Simulation summary

PBEsol gives Ga3LuO6 (space group Cm) a cell volume (20 atoms) of 232.4 Å³.
PBEsol predicts that Tl2PbI4 (space group C2/m) has a conventional cell volume (14 atoms) of 571.7 Å³.